First-principles data

* Rb3Ag2CrCl9 in P-3m1: r2SCAN+U+rVV10 net spin moment 0.27 μB per atom